Q: What does r2SCAN give for orthorhombic CrMnAlB2 [Amm2, #38]?
A: The logarithmic derivative of the magnetic moment with respect to volume is 3.48 and the K is 173 GPa.

Task: estimate the HSE06 + SOC result for electrons in LaY7O12 [C2/c].
Answer: highest power factor normalised by the relaxation time at 300 K 2.9 ×10¹⁰ W/(m K² s), highest power factor normalised by the relaxation time at 600 K 7.2 ×10¹⁰ W/(m K² s) and highest power factor normalised by the relaxation time at 900 K 11 ×10¹⁰ W/(m K² s)

Task: estimate the r2SCAN + SOC result for monoclinic C7H7ClN2 [Cc, #9].
Answer: E_g (r2SCAN+SOC) 3.54 eV

Task: estimate the r2SCAN result for trigonal Pd2AuIn2 [P3m1, #156].
Answer: basal-plane ρ_e-ph at 300 K 9.286 μΩ·cm, phonon-limited resistivity along the c axis at 300 K 21.46 μΩ·cm, electron-phonon coupling parameter 0.425 and mean free path of electrons at 300 K 10.24 nm

Q: What does r2SCAN give for Ni3Rh2Pt6 [P-1]?
A: The enthalpy of formation is -0.05 eV atom⁻¹.

Q: What does r2SCAN+D3(BJ) give for orthorhombic PSF3 [Pmn2_1, #31] (at 6 GPa)?
A: The V/N is 13.9 Å³/atom.

Q: What does r2SCAN give for orthorhombic Y3FeB7 [Cmcm, #63]?
A: The enthalpy of formation is -0.60 eV atom⁻¹.

Task: estimate the HSE06 result for Na2Bi2PaSe6 [C2/m].
Answer: calculated E_g (direct) 2.15 eV

Q: What does r2SCAN give for orthorhombic MnPd8Zn2 [Immm, #71]?
A: The principal component of the electric field gradient at the manganese site is 0.90 ×10²¹ V/m², the EFG asymmetry (Mn) is 0.21, the magnitude of the Mn quadrupole coupling constant is 7.18 MHz, the frequency of the uppermost Mn NQR line is 2.13 MHz, the principal component of the electric field gradient at the zinc site is -0.87 ×10²¹ V/m² and the EFG asymmetry (Zn) is 0.90.

Task: estimate the PBEsol result for trigonal Cd2NiO3 [P-3m1, #164] (spins parallel).
Answer: V/N 11.5 Å³/atom

Q: What does r2SCAN give for orthorhombic CoAlB [Amm2, #38]?
A: The enthalpy of formation is -0.26 eV atom⁻¹.

Task: estimate the TM result for orthorhombic Ti2PtPd [Cmmm, #65].
Answer: V/N 15.1 Å³/atom

Q: What does rev-vdW-DF2 give for a freestanding sheet of WMoTe2SSe?
A: The mixing energy relative to isostructural WMoS3Se and WMoTe3Se sheets is 5.350 meV/atom.

Task: estimate the r2SCAN result for tetragonal Sr3Sc2O5Cl2 [I4/mmm, #139].
Answer: electron band mass 0.85 m₀

Task: estimate the r2SCAN result for Ti5Ge2Bi [I4/mcm].
Answer: DOS at E_F 0.96 per eV per atom

Task: estimate the PBEsol result for rhombohedral Sc2Ru3Ni [R-3m, #166].
Answer: c33 313.9 GPa, c44 69.07 GPa, isotropically averaged Drude plasma energy 3.497 eV, unscreened plasma energy in the basal plane 4.087 eV, ħω_p,c 1.814 eV and orientation-averaged ρλ product 16.22 10⁻¹⁶ Ω m²